1. Ca4Ni3CoSi8O24 (P2): r2SCAN+U electrons per atom (filled shells, O 2p) 5.2, band centre from the valence band top (filled shells, O 2p) -3.72 eV
2. Sr2SnF8 (C2/m): HSE06 computed least direct gap 6.85 eV, computed band gap with spin-orbit coupling 6.85 eV, computed least direct gap with spin-orbit coupling 6.85 eV
3. Sr2Au6ZnSi (R-3m): r²SCAN colour CIELAB (L*) 81, colour CIELAB (a*) 3, colour CIELAB (b*) 7, colour CIELAB (C*) 8
4. MoRu5Si4 (P4/mmm): HSE06 lowest optical phonon at the zone centre (negative if imaginary) 35.38 cm⁻¹
5. CaP4O11 (P21/c), (001) surface plane, outermost layer a half layer of O, subsurface a half layer of O and 2 O, from the bulk band edges: r²SCAN surface ionization energy 8.9 eV
6. Co8CN3 (C2/m): PBEsol formation energy -0.1 eV per atom
7. alpha-GaN, defect pair of phosphorus incorporated on the nitrogen sublattice and oxygen incorporated on the nitrogen sublattice (PN–ON): HSE06 binding energy (positive if they attract) (Fermi level at the valence band's top) -0.11 eV, binding energy (positive if they attract) (Fermi level at mid-gap) 0.06 eV, binding energy (positive if they attract) (Fermi level at the conduction band's bottom) 0.06 eV, binding energy (positive if they attract) (between neutral defects) 0.06 eV
8. FeCo (P-3m1): r²SCAN mean Bader charge (Fe) 0.19 e, mean Bader charge (Co) -0.19 e
9. Sc2ZrNi4Ge2Si2 (Immm): r²SCAN reflectance (450 nm) 46 %, reflectance (550 nm) 50 %, reflectance (633 nm) 48 %, reflectance (650 nm) 48 %
10. Ga2STe2 (R-3m): r²SCAN density of states within about 0.2 eV of the Fermi level 0.349 states/eV per atom
11. Mg2Zn2S3Te (Cmmm): PET-OMat-S (machine-learned potential) formation energy -0.8 eV per atom
12. CoGaRhO4 (P4122), at 300 K: r2SCAN+U lattice thermal conductivity 34 W/(m K), isotopically pure lattice thermal conductivity 34 W/(m K), lattice thermal conductivity in 100 nm grains 12 W/(m K), lattice thermal diffusivity 12 mm²/s, isochoric heat capacity 2.88 MJ/(m³ K), heat capacity weighted anharmonic linewidth percent of frequency 0.81
13. Li2InAlS4 (I-4): PBEsol elastic constant C33 59.87 GPa, elastic constant C44 28.79 GPa, highest zone-centre vibration of the computed cell 429.8 cm⁻¹, Poisson's ratio (Hill average) 0.312, longitudinal speed of sound in a polycrystal 4.920 km/s, transverse speed of sound in a polycrystal 2.572 km/s
14. HfGeO4 (I41/a), Ge on Hf's site: r2SCAN with HSE06 band edges (remark: further charges may be stable) transition level below conduction band (+4/+3) 5.46 eV, transition level above valence band (+3/+1) 0.79 eV, transition level below conduction band (+3/+1) 5.43 eV, transition level above valence band (+1/0) 0.91 eV, transition level below conduction band (+1/0) 5.30 eV
15. ZrTa(PO4)3 (R3c): r²SCAN electron Frohlich coupling 5.67, hole Frohlich coupling 8.57, mean longitudinal polar phonon 85 meV
16. PdF4 (Fdd2), vacant fluorine site (VF), site 16b at 0.11 0.09 0.78: r2SCAN with HSE06 band edges transition level above valence band (0/-1) 2.71 eV, transition level below conduction band (0/-1) 0.27 eV